DFT results

At the PBEsol level, NiPdP (100) (P4/nmm) (7.1 Å film) shows a density of states within about 0.2 eV of the Fermi energy of 0.518 states/eV per atom.
According to r2SCAN, double perovskite HoSr2SbO6 has an electric field gradient Vzz at Sr of -4.61 ×10²¹ V/m², an asymmetry parameter of the electric field gradient at Sr of 0.47, an absolute value of eQV_zz/h at the strontium nucleus of 34.0 MHz, a highest NQR transition frequency for Sr of 5.56 MHz, an electric field gradient Vzz at Sb of 0.78 ×10²¹ V/m² and an asymmetry parameter of the electric field gradient at Sb of 0.87.
At the r2SCAN level, Al2Ga2PAs3 (Fmm2) (-1.5% biaxial strain in the (001) plane) shows a calculated direct band gap of 1.821 eV.
At the AM05 level, LaSrBa2O4 (C2/m) shows a density of states within about 0.4 eV of the Fermi energy of 0.235 states/eV per atom.
According to r2SCAN, K2NpTiO6 (Fm-3m) has a Ti–O nearest-neighbor distance of 1.98 angstrom, a Np–O nearest-neighbor distance of 2.07 angstrom and a K–O nearest-neighbor distance of 2.86 angstrom.
At the r2SCAN level, AuNi3Sb8 (R-3) shows a mean atomic volume of 22 Å³ per atom.
At the r²SCAN+U level, NpO5S (C2/c) shows a ⟨q_Bader⟩(Np) of 2.66 e, a ⟨q_Bader⟩(S) of 4.13 e and a ⟨q_Bader⟩(O) of -1.36 e.
Measurements on AlN (hexagonal, P63mc) find a formation enthalpy of -318 kJ/mol (298 K). At the RPA@r²SCAN level, B1 aluminum nitride shows a ΔEf of -1.5 eV/atom.
At the r²SCAN+rVV10 with HSE06 band edges level, KAs(001) [P2_12_12_1] on top of NaLuS2(0001) [R-3m] shows a ΔEv (film relative to the substrate) of 1.82 eV and a ΔEc (film relative to the substrate) of -0.0781 eV.
At the r²SCAN+rVV10 level, C5H5AgClN3O3 (P21212) shows an E_hull of 459 meV atom⁻¹, a crystal binding energy relative to isolated atoms of 4.48 eV/atom and a density of 2.42 g/cc.
According to r2SCAN, Sr2Ru2Ga2C (C2/m) has a shear modulus of elasticity of 32.5 GPa, a Young's modulus of 79.8 GPa, a Poisson's coefficient ν of 0.23, a density of 6.04 g/cc, a K of 45.5 GPa and an AU of 1.5.
According to r2SCAN, Cd2GeAs4 (Pnma) (at 300 K) has a κL of 3.0 W/(m K), an isotope-pure lattice thermal conductivity (LTC) of 3.1 W/(m K), a lattice thermal conductivity at a crystallite size of 100 nm of 1.5 W/(m K), a lattice thermal diffusivity of 1.9 mm²/s, an isochoric heat capacity per unit volume of 1.59 MJ/(m³ K) and a heat-capacity-weighted anharmonic linewidth-to-frequency ratio in percent of 1.7.